Computed values

When BeBr3ClCu2 in #8 is calculated with r²SCAN, the mean interatomic distance between chlorine and its 3 nearest neighbouring atoms is 2.227 Å and the mean interatomic distance between bromine and its 3 nearest neighbouring atoms is 2.363 Å.